Calculated properties

r2SCAN+rVV10 run on tetragonal Al2 Bi1 P1 in No. 122 finished: energy above hull = 66 meV/atom, cohesive energy = 3.69 eV/atom, density = 4.81 g/cm³, formation energy with spin-orbit coupling = -0.278 eV/atom
r2SCAN+U run on orthorhombic Fe2 O5 Sr3 in No. 65 finished: energy above hull = 88 meV/atom, density = 5.32 g/cm³
r2SCAN+rVV10 run on orthorhombic F5 Hg1 Sc1 in No. 71 finished: energy above hull = 65 meV/atom, cohesive energy = 4.43 eV/atom, density = 5.04 g/cm³, formation energy with spin-orbit coupling = -3.084 eV/atom
r2SCAN+rVV10 run on C21H40N8O11 in P1 finished: energy above hull = 109 meV/atom, cohesive energy = 4.52 eV/atom, density = 1.45 g/cm³
r2SCAN+rVV10 run on trigonal Bi1 Cl1 Po1 in No. 156 finished: energy above hull = 0.0 meV/atom, cohesive energy = 2.77 eV/atom, density = 7.48 g/cm³, formation energy with spin-orbit coupling = -0.586 eV/atom
r2SCAN+U run on triclinic Co1 F6 In1 in No. 2 finished: energy above hull = 9 meV/atom, density = 4.57 g/cm³
r2SCAN+rVV10 run on monoclinic Ba1 Se1 Te1 in No. 9 finished: energy above hull = 100 meV/atom, cohesive energy = 3.97 eV/atom, density = 5.17 g/cm³, formation energy with spin-orbit coupling = -1.494 eV/atom
r2SCAN+U run on triclinic F3 O3 V2 in No. 1 finished: energy above hull = 13 meV/atom, density = 3.46 g/cm³
r2SCAN+rVV10 run on rhombohedral Na4 Pu1 Sb3 Te8 in No. 166 finished: energy above hull = 7 meV/atom, cohesive energy = 3.02 eV/atom, density = 5.67 g/cm³, formation energy with spin-orbit coupling = -0.718 eV/atom
r2SCAN run on triclinic Cu1 O3 Rb3 in No. 2 finished: energy above hull = 0.0 meV/atom, cohesive energy = 3.26 eV/atom, density = 4.51 g/cm³
r2SCAN run on hexagonal Al2 Ce1 Pt3 in No. 191 finished: energy above hull = 17 meV/atom, cohesive energy = 5.86 eV/atom, density = 12.01 g/cm³, formation energy with spin-orbit coupling = -1.132 eV/atom
r2SCAN+rVV10 run on Cs2GeS3 in C2/m finished: energy above hull = 0.0 meV/atom, cohesive energy = 3.64 eV/atom, density = 3.61 g/cm³
r2SCAN+rVV10 run on monoclinic Cl6 Hg1 In2 Na2 in No. 12 finished: energy above hull = 84 meV/atom, cohesive energy = 2.89 eV/atom, density = 3.57 g/cm³, formation energy with spin-orbit coupling = -1.410 eV/atom
r2SCAN run on LiPrTiO4 in P4/nmm (remark: 4f levels left out) finished: energy above hull = 10 meV/atom, density = 5.09 g/cm³
r2SCAN+rVV10 run on LiAuI6 in P-1 finished: energy above hull = 30 meV/atom, cohesive energy = 2.12 eV/atom, density = 4.86 g/cm³, formation energy with spin-orbit coupling = -0.340 eV/atom
r2SCAN+rVV10 run on monoclinic K2 Pu1 Te4 Y1 in No. 10 finished: energy above hull = 0.0 meV/atom, cohesive energy = 4.05 eV/atom, density = 5.35 g/cm³, formation energy with spin-orbit coupling = -1.543 eV/atom
r2SCAN run on orthorhombic La4 N2 S3 in No. 58 finished: energy above hull = 0.0 meV/atom, cohesive energy = 6.01 eV/atom, density = 5.25 g/cm³
r2SCAN+rVV10 run on monoclinic Ca1 Nb2 O7 Tl2 in No. 12 finished: energy above hull = 18 meV/atom, cohesive energy = 5.91 eV/atom, density = 7.06 g/cm³, formation energy with spin-orbit coupling = -2.511 eV/atom
r2SCAN+rVV10 run on monoclinic Cd2 Cs2 Sr1 Te4 in No. 12 finished: energy above hull = 0.0 meV/atom, cohesive energy = 2.99 eV/atom, density = 5.14 g/cm³, formation energy with spin-orbit coupling = -1.190 eV/atom
r2SCAN+U run on Co2O(PO4) in C2/c finished: energy above hull = 20 meV/atom, density = 4.39 g/cm³
r2SCAN run on tetragonal Fe1 Nb2 Ni1 Sn2 in No. 122 finished: energy above hull = 0.0 meV/atom, cohesive energy = 5.01 eV/atom, density = 8.47 g/cm³, formation energy with spin-orbit coupling = -0.228 eV/atom
r2SCAN run on monoclinic O6 Pt1 Y2 Zn1 in No. 14 finished: energy above hull = 43 meV/atom, cohesive energy = 5.73 eV/atom, density = 7.66 g/cm³, formation energy with spin-orbit coupling = -2.497 eV/atom
r2SCAN+U+rVV10 run on monoclinic Cl9 Fe2 K3 Tl1 in No. 8 finished: energy above hull = 71 meV/atom, density = 3.09 g/cm³, formation energy with spin-orbit coupling = -1.538 eV/atom
r2SCAN run on monoclinic NdAl₃(BO₃)₄ in No. 15 (remark: 4f levels left out) finished: energy above hull = 0.0 meV/atom, density = 4.15 g/cm³; vs expt.: NdAl3(BO3)4 (huntite, R32): density = 4.15 g/cm³ (from lattice constants)
r2SCAN+rVV10 run on triclinic C₁₂H₁₄O₂S in No. 2 finished: energy above hull = 175 meV/atom, cohesive energy = 4.78 eV/atom, density = 1.43 g/cm³
r2SCAN+U run on orthorhombic Ba2 Fe1 O6 W1 in No. 71 finished: energy above hull = 0.0 meV/atom, density = 7.45 g/cm³
r2SCAN+rVV10 run on trigonal Cl6 Rb1 Sc1 Zn1 in No. 163 finished: energy above hull = 32 meV/atom, cohesive energy = 3.73 eV/atom, density = 2.64 g/cm³
r2SCAN+rVV10 run on triclinic C₉H₁₇NO₂ in No. 2 finished: energy above hull = 89 meV/atom, cohesive energy = 4.42 eV/atom, density = 1.24 g/cm³
r2SCAN+rVV10 run on monoclinic Bi1 In1 S3 in No. 11 finished: energy above hull = 29 meV/atom, cohesive energy = 3.48 eV/atom, density = 5.61 g/cm³, formation energy with spin-orbit coupling = -0.530 eV/atom
r2SCAN+rVV10 run on orthorhombic B2 Cl4 in No. 61 finished: energy above hull = 107 meV/atom, cohesive energy = 3.91 eV/atom, density = 1.98 g/cm³
r2SCAN+U run on monoclinic Ce1 Cr2 Cs1 O8 in No. 12 finished: energy above hull = 50 meV/atom, density = 3.46 g/cm³
r2SCAN run on orthorhombic H4 Rb2 Zn1 in No. 62 finished: energy above hull = 0.0 meV/atom, cohesive energy = 2.08 eV/atom, density = 3.10 g/cm³